First-principles data

Ti$_{4}$ZnN$_{3}$ (space group P6$_{3}$/mmc, hexagonal) | DFT-r2SCAN | plasma energy in r2SCAN: 3.12 eV | resistivity at 300 K of a square wire 8 nm wide in r2SCAN: 74.9 μΩ cm | phonon-limited resistivity at 77 K by Ziman's formula in r2SCAN: 10.07 μΩ cm | Drude lifetime of the electrons at 300 K in r2SCAN: 7.5 fs | rise of the phonon-limited resistivity with temperature at 300 K in r2SCAN: 0.391 % per K | ratio of the highest to the lowest resistivity by direction in r2SCAN: 1.45
MoCoB (space group Pnma) | DFT-r2SCAN | plasma energy in r2SCAN: 1.91 eV | resistivity at 300 K of a square wire 8 nm wide in r2SCAN: 55.9 μΩ cm | phonon-limited resistivity at 77 K by Ziman's formula in r2SCAN: 3.16 μΩ cm | Drude lifetime of the electrons at 300 K in r2SCAN: 33.2 fs | rise of the phonon-limited resistivity with temperature at 300 K in r2SCAN: 0.427 % per K | ratio of the highest to the lowest resistivity by direction in r2SCAN: 1.71